ScGaN<sub>2</sub> [R-3m, #166] / DFT (r2SCAN) / cell volume V (hexagonal axes): 124.4 Å³ / number of formula units Z: 3 / volume per atom: 10.37 Å³
CuFe<sub>2</sub>Ti<sub>3</sub>(PO<sub>4</sub>)<sub>6</sub> [P1, #1] / r2SCAN+U / cell volume V: 437.8 Å³ / number of atoms in the cell: 36
Ti<sub>3</sub>Mo<sub>2</sub>Zn [P4/mmm, #123] / DFT (r2SCAN) / conventional cell volume (Z = 1): 94.44 Å³
TiWRuIr [P4mm, #99] / DFT (r2SCAN) / conventional cell volume: 60.19 Å³ / number of formula units Z: 1
Y<sub>4</sub>P<sub>3</sub>Se [I4/mmm, #139] / DFT (r2SCAN) / volume of the conventional unit cell (16 atoms): 369.6 Å³ / volume per atom: 23.10 Å³
Hf<sub>2</sub>TaInC [P4/mmm, #123] / DFT (r2SCAN) / cell volume V: 88.04 Å³ / number of formula units Z: 1
Ga<sub>4</sub>N<sub>3</sub>As [R3m, #160] / DFT (PBEsol) / unit-cell volume (hexagonal axes, 24 atoms): 328.8 Å³ / volume per atom: 13.70 Å³
SnO2 [P-3m1] / rev-vdW-DF2 / cell volume: 40.84 Å³ / number of formula units Z: 1